Simulation summary

When C53H47 glass (ρ = 1.715 g/cm³) is calculated with r2SCAN+rVV10 (remark: a learned potential made the glass), the pressure is 5.9 GPa. When amorphous Si61B33H6 at 2.066 g/cm³ is calculated with r2SCAN+rVV10 (remark: a learned potential made the glass), the pressure is -3.7 GPa.